Computed values

Task: estimate the PET-MAD-S 1.6 (machine-learned potential) result for Sn3Ge2Si [No. 44] (remark: without LO-TO splitting).
Answer: highest phonon wavenumber at q = 0 (without LO–TO splitting) 366 cm⁻¹

Q: What does r²SCAN give for Hf5Cr [No. 123]?
A: The D(E) averaged from about 0.2 eV below to about 0.2 eV above E_F is 1.154 states/eV per atom, the near-E_F spin polarization is -20.06 % and the maximum spin magnetic moment on a single atom is 2.644 Bohr magnetons.